| compound | space group | functional | remark | energy of mixing from Bi2Te2O7 and Sb2Te2O7 in the C2/m structure [meV/atom] |
|---|---|---|---|---|
| monoclinic BiSbTe<sub>2</sub>O<sub>7</sub> | C2 | HSE06 hybrid DFT | doubtful: the cell and its end members may not have kept one structure | -5.387 |